| Crystal | Space group | Theory | Quadrupole coupling size (Ru) [MHz] | Highest NQR line (Ru) [MHz] | Field gradient Vzz (Si) [×10²¹ V/m²] | Field gradient's asymmetry (Si) |
|---|---|---|---|---|---|---|
| GdRu2Si2 | I4/mmm | r2SCAN meta-GGA | 69.2 | 20.8 | 2.43 | 0.00 |